Calculated properties

NiSi2P3 in Cc
functional: PBEsol, quasi-harmonic to first order, at constant pressure, with the electrons' part, if any
constant-pressure heat capacity at 300 K calculated with PBEsol: 125.4 J/(mol K)

cesium tin fluoride (Cs3SnF5) in Pm
functional: PBEsol, quasi-harmonic to first order, at constant pressure, with the electrons' part, if any
constant-pressure heat capacity at 300 K calculated with PBEsol: 225.0 J/(mol K)

Cu6P2Se in I4/mmm
functional: PBEsol, quasi-harmonic to first order, at constant pressure, with the electrons' part, if any
constant-pressure heat capacity at 300 K calculated with PBEsol: 219.6 J/(mol K)

intermetallic Ba2Bi3 in Immm
functional: PBEsol, quasi-harmonic to first order, at constant pressure, with the electrons' part, if any
constant-pressure heat capacity at 300 K calculated with PBEsol: 129.0 J/(mol K)

Sc2Ni2Sn in P4/mbm
functional: PBEsol, quasi-harmonic to first order, at constant pressure, with the electrons' part, if any
constant-pressure heat capacity at 300 K calculated with PBEsol: 123.5 J/(mol K)

LiBO2 in P21/c
functional: PBEsol, quasi-harmonic to first order, at constant pressure, with the electrons' part, if any
constant-pressure heat capacity at 300 K calculated with PBEsol: 60.0 J/(mol K)
expt.: heat capacity 60.37 J/(mol K) (298.15 K)

Sc4Pt7Ga6 in Im-3m
functional: PBEsol, quasi-harmonic to first order, at constant pressure
constant-pressure heat capacity at 300 K calculated with PBEsol: 413 J/(mol K)

B2 MgTl in Pm-3m
functional: PBEsol, quasi-harmonic to first order, at constant pressure
constant-pressure heat capacity at 300 K calculated with PBEsol: 52.0 J/(mol K)